{"formula": "Hf2CSb", "sg": "P63/mmc, #194", "xc": "GGA-PBEsol", "cell volume V [Å³]": 135.4, "number of atoms in the cell": 8, "volume per atom [Å³]": 16.93}
{"formula": "copper chromium disulfide (CuCrS2)", "sg": "R3m, #160", "xc": "GGA-PBEsol", "cell volume V (hexagonal axes) [Å³]": 187.9, "number of atoms in the cell": 12}
{"formula": "Sc3SiSe2", "sg": "Immm", "xc": "PET-MAD-S 1.6 (machine-learned potential)", "unit-cell volume (12 atoms) [Å³]": 248.0}
{"formula": "Ga3BiSeTe5", "sg": "Cm, #8", "xc": "rVV10", "volume of the unit cell [Å³]": 635.3, "number of atoms in the cell": 20}
{"formula": "ZnV2P4O14", "sg": "P-1, #2", "xc": "GGA-PBE", "volume of the unit cell (21 atoms) [Å³]": 251.9, "volume per atom [Å³]": 11.99}
{"formula": "Pb4Sn3S6Se", "sg": "Cm, #8", "xc": "SevenNet-0 (machine-learned potential)", "unit cell volume [Å³]": 752.2, "number of atoms in the cell": 28}
{"formula": "BaSrMg4Sb4", "sg": "P-3m1", "xc": "PET-MAD-S 1.6 (machine-learned potential)", "conventional cell volume [Å³]": 313.7, "number of formula units Z": 1, "volume per atom [Å³]": 31.37}
{"formula": "HgInSbTe", "sg": "Cmmm, #65", "xc": "r2SCAN+rVV10", "unit cell volume [Å³]": 588.6, "number of atoms in the cell": 16}